Calculated properties

vdW-DF3-opt2 gives W7Te2S12 (Cm) a net magnetic moment of 0.00 μB per formula unit.

HSE06 gives RhPt6Ag3 (P3m1) (remark: another spin order may be lower) a net magnetic moment of 3.25 μB per formula unit.